First-principles data

## Zn2SnTl2Te4 (C2/m), cell parameters taken from Cs2SnZn2Te4
DFT-HSE06 results
min. optical phonon freq. at Γ (imag. as negative): 14.40 cm⁻¹

## NbScBa2O6 (Amm2), ε_biax = -4.5% in the (010) plane, all other strains zero
DFT-PBEsol results
min. optical phonon freq. at Γ (imag. as negative): 96.68 cm⁻¹

## CdZnSSe (Pmm2)
SG4 results
min. optical phonon freq. at Γ (imag. as negative): 57.45 cm⁻¹

## Li2AcInSe3S (Cm)
DFT-r2SCAN results
min. optical phonon freq. at Γ (imag. as negative): 67.70 cm⁻¹
one-third of the trace of the high-frequency dielectric tensor: 5.919
orientationally averaged refractive index in the long-wavelength limit: 2.433